{"compound": "TaN(10-11) [P-6m2] on top of Ti₂AlC(0001)", "method": "r2SCAN+rVV10", "work of separation per unit area [J m-2]": 4.30, "shortest film–substrate distance [Å]": 2.62, "work function difference (film minus the substrate) [eV]": -0.180}
{"compound": "tetragonal BiGa₂P", "space_group": "I-42d", "method": "PBEsol", "atomic volume [A^3/atom]": 25.1}
{"compound": "cubic HfRh₃", "space_group": "Pm-3m", "method": "r2SCAN", "remark": "without LO-TO splitting", "highest Γ-point phonon frequency [cm⁻¹]": 207}
{"compound": "orthorhombic Cs₂P₂Ti", "space_group": "Ibam", "method": "r2SCAN+rVV10", "n-type DOS effective mass [m₀]": 1.9, "effective density of states in the conduction band at 300 K [per cm³]": 6.8e+19, "spacing of the two lowest CBs [eV]": 0.00, "hole effective mass mh* [m₀]": 0.39, "hole density-of-states effective mass [m₀]": 0.68, "effective density of states in the valence band at 300 K [per cm³]": 1.4e+19}